First-principles data

Calculations on the (111) surface of Mn8N in Fm-3m (8.2 Å film) with PET-OMat-S (machine-learned potential) yield a γ_surf of 2.59 J m-2. With r²SCAN, we obtain for the (331) face of AuPt4La in No. 216 a γ_surf of 1.48 J m-2. Calculations on the (112) face of CuTaSi in No. 62 with r²SCAN yield a γ_surf of 2.10 J m-2. With r²SCAN, we obtain for the (0001) face of InScO3 in No. 148 a γ_surf of 1.37 J m-2.